TaCo3 (No. 59) by MACE-MPA-0 (machine-learned potential) => unit cell volume (8 atoms) 97.77 Å³
NaO (No. 136) by r2SCAN (remark: doubtful: it relaxed to a cell whose proportions differ from the given one's by over 8%) => unit cell volume 113.5 Å³, number of atoms in the cell 8, volume per atom 14.19 Å³
La2Fe2B2C (No. 12) by r2SCAN => conventional cell volume (Z = 2) 215.5 Å³, volume per atom 15.39 Å³
Cu4HfS4 (No. 215) by r2SCAN => volume of the conventional unit cell (Z = 1) 163.8 Å³
L10 TiAl by r2SCAN => volume of the unit cell 32.11 Å³, number of formula units Z 1
MgRh3B (Pm-3m) by vdW-DF3-opt1 => cell volume V 67.33 Å³, number of formula units Z 1, volume per atom 13.47 Å³
MnFeGe2 (P21) by PBE => cell volume (Z = 2) 104.6 Å³
V2IrNiSi2 (No. 160) by SCAN => volume of the unit cell (hexagonal axes, 18 atoms) 258.6 Å³
Na2NiRhO6 (C2/c) by r2SCAN+U => unit cell volume 532.8 Å³, number of formula units Z 4, volume per atom 13.32 Å³
Ag3VTe4 (No. 215) by PET-OMat-S (machine-learned potential) => unit cell volume (Z = 1) 276.0 Å³
ReAlSi (No. 107) by PBE => cell volume (Z = 2) 82.38 Å³
LaYSc2O6 (No. 8) by MACE-MPA-0 (machine-learned potential) => unit cell volume (20 atoms) 271.8 Å³